DFT results

According to hybrid DFT (HSE06), a missing oxygen atom in Sr2ZnO3 [Pnma, No. 62] (Wyckoff site 4c, atomic coordinates 0.17, 0.25, 0.77) (remark: further charges may be stable) has an E(2+/+) - E_VBM of 2.59 eV, an E_CBM - E(2+/+) of 1.70 eV, an E(+/0) - E_VBM of 3.01 eV and an E_CBM - E(+/0) of 1.28 eV.
According to DFT (r2SCAN), substitutional silicon on the scandium site neighboring a missing scandium atom in cubic Sc2O3 (remark: the host may rearrange around Si_Sc–v_Sc(+3); the host may rearrange around Si_Sc–v_Sc(+2)) has an E(3+/2+) - E_VBM of -0.04 eV.